Computed values

According to r²SCAN, Zr2GaN (zirconium gallium nitride) (P63/mmc) has a cell volume (8 atoms) of 128.9 Å³ and a volume per atom of 16.11 Å³.
According to r²SCAN, wurtzite indium mononitride has a unit cell volume of 62.56 Å³ and a number of formula units Z of 2.
According to r²SCAN, LiCu3Cl4 (C2) has a unit cell volume (Z = 2) of 309.1 Å³ and a volume per atom of 19.32 Å³.
According to HSE12s, SrCa3Ir2Ag2N2 (Fmmm) has a cell volume of 810.1 Å³, a number of formula units Z of 4 and a volume per atom of 20.25 Å³.
At the MACE-MPA-0 (machine-learned potential) level, LuNbO4 (lutetium orthoniobate) (P2/c) shows a unit cell volume of 144.8 Å³ and a number of formula units Z of 2.
At the r²SCAN level, Cs2PtP2 (Cmcm) shows a volume of the conventional unit cell (20 atoms) of 646.6 Å³.
According to r²SCAN, Cu2O3 (copper sesquioxide) (R-3c) has a unit cell volume (hexagonal axes, Z = 6) of 281.1 Å³.
At the r²SCAN level, BeCr2S4 (beryllium chromium sulfide) (Imma) shows a unit cell volume (Z = 8) of 915.6 Å³ and a volume per atom of 16.35 Å³.
At the r²SCAN level, La4Ge2As (I-42d) shows a cell volume of 814.5 Å³ and a number of atoms in the cell of 28.
At the r²SCAN level, BaSrPt2Ga4 intermetallic (Amm2) shows a cell volume of 365.3 Å³ and a number of formula units Z of 2.
At the optPBE-vdW level, LiHTe (Ama2) shows a unit-cell volume (12 atoms) of 283.7 Å³.
According to GGA-PBEsol, TaCuGe (tantalum copper germanide) (Pnma) has a unit cell volume (Z = 4) of 172.5 Å³ and a volume per atom of 14.37 Å³.
At the PET-OMAD-S+D3(BJ) (machine-learned potential) level, GaAl6PAs6 (Imm2) shows a cell volume V of 612.2 Å³ and a number of atoms in the cell of 28.
At the rVV10 level, GePbC2 (P-6m2) shows a unit cell volume (Z = 1) of 75.99 Å³.
According to r²SCAN, Tc4CN (P-6m2) has a unit-cell volume of 67.20 Å³ and a number of formula units Z of 1.
At the r2SCAN+U+rVV10 level, CrBr2·2H2O (C2/m) shows a cell volume (18 atoms) of 251.3 Å³ and a volume per atom of 13.96 Å³.
According to AM05, LaAuMgSb2 (P3m1) has a unit cell volume of 148.7 Å³ and a number of atoms in the cell of 5.
At the r²SCAN level, Pt5Al7 intermetallic (Amm2) shows a unit cell volume (24 atoms) of 360.6 Å³.
At the r2SCAN+D3(BJ)-ATM+SOC level, Ta3Mo intermetallic (P4/mmm) shows a volume of the conventional unit cell (4 atoms) of 68.74 Å³.
According to LDA, Ag2InBSe4 (I-4) has a cell volume V of 357.3 Å³ and a number of formula units Z of 2.
According to PET-OMat-S (machine-learned potential), AgAl4 (R-3m) has a volume of the unit cell (hexagonal axes, 15 atoms) of 249.7 Å³ and a volume per atom of 16.65 Å³.
At the MACE-MPA-0+D3(BJ) (machine-learned potential) level, dolomite-type Cd0.5Mg0.5CO3 (R-3) shows a unit cell volume (hexagonal axes) of 316.2 Å³, a number of atoms in the cell of 30 and a volume per atom of 10.54 Å³.
According to PET-MAD-S 1.6 (machine-learned potential), InAlBAs3 (Cm) has a conventional cell volume of 251.7 Å³ and a number of formula units Z of 2.
According to GGA-PBEsol, chalcopyrite silver selenogallate has a cell volume V of 388.8 Å³ and a number of formula units Z of 4.